First-principles data

Formula & Symmetry & System & Theory & Remark & Result \\
\hline
Ta2Co3Ni2 & C2/m & - & r2SCAN & - & per-atom electron population of the occupied Ta(5d) states 4.2; barycentre of the filled part of the Ta 5d band referenced to the Fermi energy -3.12 eV; per-atom electron population of the occupied Co(3d) states 7.8; barycentre of the filled part of the Co 3d band referenced to the Fermi energy -2.36 eV; per-atom electron population of the occupied Ni(3d) states 8.8; barycentre of the filled part of the Ni 3d band referenced to the Fermi energy -2.20 eV \\
Zr2PdAuGa2 & P3m1 & P3m1-type order, 25% pairs of dissimilar atoms & PET-OMAD-S (machine-learned potential) & - & incompressibility 109 GPa \\
HfZrPt & P4/mmm & - & r2SCAN & - & DOS(EF) 0.46 per eV per atom \\
chalcopyrite ZnSnAs2 & - & under uniaxial strain of -0.8% in the [001] direction & r2SCAN & - & minimum optical phonon frequency ω_min at the Γ point (imaginary modes negative) 65.60 cm^-1 \\
NiAu & R-3m & - & TPSS & - & mean atomic volume 14 Å³/atom \\
CuAuF6 & R-3 & - & r2SCAN & without LO-TO splitting & ω_max(Γ) 517 cm^-1 \\
WNi3Zn2 & P4/mmm & - & r2SCAN & metallic, and in good metals electrons carry most of the heat & electronic part of the thermal conductivity at 300 K derived from the electrical resistivity via the W–F law 61 W m-1 K-1; Pugh ratio (K/G) 2.15; longitudinal speed of sound 5.35 km/s; transverse elastic wave velocity vt 2.87 km/s; Debye sound velocity vD 3.20 km/s; Debye temperature (ΘD) 416 K; κ_min 1.2 W m-1 K-1 \\
AgAu2InTe4 & I-42m & - & r²SCAN+rVV10 & metallic, and in good metals electrons carry most of the heat & Pugh ratio (K/G) 7.47; longitudinal speed of sound 2.95 km/s; transverse elastic wave velocity vt 0.99 km/s; Debye sound velocity vD 1.13 km/s; Debye temperature (ΘD) 107 K; κ_min 0.28 W m-1 K-1 \\
BaTeS2O8 & C2/m & - & r2SCAN & - & r²SCAN bandgap excluding SOC 2.62 eV \\
CuICl & P-1 & - & HSE06 & - & maximum absolute local magnetic moment on Cu (atomic-sphere integration) 0.52 μ_B; maximum absolute local magnetic moment on I (atomic-sphere integration) 0.18 μ_B \\
Zr6SnSb2 & P-62m & - & r2SCAN & - & volume-normalised absorption cross-section of a small spherical particle in water over 400–700 nm 17 μm²/μm³; volume-normalised absorption cross-section of a small spherical particle in water over 700–1350 nm 3.5 μm²/μm³ \\
Rb3SmHo2Te6 & C2/m & - & r²SCAN+rVV10 & 4f levels left out & E_above_hull 1 meV/atom; ρ 5.64 g/cc \\